Task: estimate the DFT-r2SCAN result for A-type Eu2O3 (P-3m1).
Answer: isochoric heat capacity (50 K) 22.5 J/(mol K), isochoric heat capacity (100 K) 53.0 J/(mol K), isochoric heat capacity (200 K) 90.5 J/(mol K), isochoric heat capacity (298 K) 106.5 J/(mol K), isochoric heat capacity (600 K) 119.5 J/(mol K) and isochoric heat capacity (1000 K) 123.0 J/(mol K)
In experiments on Eu2O3 (Ia-3), the heat capacity is 122.2 J/(mol K) (298 K).

Q: What does DFT-r2SCAN give for Sc3MgO (Pm-3m)?
A: The isochoric heat capacity (50 K) is 14.5 J/(mol K), the isochoric heat capacity (100 K) is 54.5 J/(mol K), the isochoric heat capacity (200 K) is 96.5 J/(mol K), the isochoric heat capacity (298 K) is 110.5 J/(mol K), the isochoric heat capacity (600 K) is 121.0 J/(mol K) and the isochoric heat capacity (1000 K) is 123.5 J/(mol K).